Formula, Symmetry, Method, Result
Ca₂FeO₄, I4/mmm, DFT-r2SCAN, magnon bandwidth 326 meV
Ag₃ReBr₂Cl₆, C2/m, DFT-r2SCAN, magnon bandwidth 92 meV
SrEuGe₂N₄, I4̄, r2SCAN+U, magnon bandwidth 0.61 meV; magnetic exchange stiffness (Aex) 0.04 pJ/m